First-principles data

Task: estimate the PBE0 result for a nearest-neighbor N_O–N_O pair in monoclinic ZrO2 (remark: N_O–N_O(+6) may not be converged).
Answer: E_bind (N_O•• + N_O•••• → (N_O–N_O)••••••, > 0 is attractive) 1.64 eV

Task: estimate the r2SCAN result for a nearest-neighbor In_Hf–In_Hf pair in baddeleyite-type HfO2.
Answer: E_bind (In_Hf× + In_Hf× → (In_Hf–In_Hf)×, > 0 is attractive) 0.54 eV and E_bind (In_Hf′ + In_Hf′ → (In_Hf–In_Hf)′′, > 0 is attractive) -0.16 eV

Task: estimate the r2SCAN result for a nearest-neighbor F_O–Ga_Al pair in θ-Al2O3 in C2/m, no. 12.
Answer: E_bind (F_O• + Ga_Al× → (F_O–Ga_Al)•, > 0 is attractive) -0.02 eV and E_bind (F_O′ + Ga_Al× → (F_O–Ga_Al)′, > 0 is attractive) 1.87 eV

Task: estimate the HSE06 result for Mg on Hf's site next to Mg on Hf's site in HfZrO4 in Pc (an ordered alloy) (remark: the host may rearrange around Mg_Hf–Mg_Hf(-2)).
Answer: E_bind (Mg_Hf′ + Mg_Hf′ → (Mg_Hf–Mg_Hf)′′, > 0 is attractive) 1.29 eV

Q: What does r2SCAN give for a nearest-neighbor C_N–Ga_Al pair in wurtzite AlN in P63mc, no. 186?
A: The E_bind (C_N• + Ga_Al× → (C_N–Ga_Al)•, > 0 is attractive) is 0.27 eV, the E_bind (C_N× + Ga_Al× → (C_N–Ga_Al)×, > 0 is attractive) is 0.25 eV and the E_bind (C_N′ + Ga_Al× → (C_N–Ga_Al)′, > 0 is attractive) is 0.28 eV.

Task: estimate the HSE06 result for a nearest-neighbor C_Si–Cu_i pair in quartz (SiO2) in P3221, no. 154 (remark: C_Si–Cu_i(-3) can rearrange into a lower defect; the host may rearrange around C_Si–Cu_i(-3); some electrons of C_Si–Cu_i(-3) may be the host's own; C_Si–Cu_i(-3) may not be converged; C_Si–Cu_i can rearrange into a lower defect; some electrons of C_Si(-2) may be the host's own; the host may rearrange around C_Si(-2); the host may rearrange around Cu_i(-1)).
Answer: E_bind (C_Si′′ + Cu_i′ → (C_Si–Cu_i)′′′, > 0 is attractive) 1.81 eV